Simulation summary

- NaMgH3 (space group Pnma): r2SCAN+rVV10 unit cell volume 217.6 Å³, number of atoms in the cell 20
- RbTlFeCl4 (space group P-1): r2SCAN+U+rVV10 unit cell volume (Z = 2) 407.4 Å³
- Ti3Mo3C4Si2 (space group P3m1): SevenNet-l3i5 (machine-learned potential) conventional cell volume 144.9 Å³, number of formula units Z 1
- trigonal Si₂SnGe (space group P31m): r2SCAN meta-GGA unit cell volume 289.0 Å³, number of formula units Z 3
- monoclinic hafnium vanadium carbide (Hf₂VC₃) (space group C2/m): DFT (PBEsol) conventional cell volume (Z = 2) 133.5 Å³
- orthorhombic barium disilicide: HSE06 hybrid DFT volume of the conventional unit cell 699.6 Å³, number of formula units Z 8
- PbSnTeSe (space group Pmm2): r2SCAN meta-GGA unit cell volume (Z = 2) 253.8 Å³
- orthorhombic Nb-W-Mo compound Nb₃W₃Mo₂ (space group Immm): DFT (PBEsol) volume of the unit cell 258.4 Å³, number of formula units Z 2